Within PBEsol, Ba2In2O5 (P2_1/c) (at the lattice parameters of Ba2Bi2O5) is found to have a lowest optical-branch frequency at the BZ center (negative for an imaginary mode) of -73.77 cm-1.
Within r2SCAN+rVV10, SnAs2Te4 (R-3m) is found to have a lowest optical-branch frequency at the BZ center (negative for an imaginary mode) of -43.50 cm-1.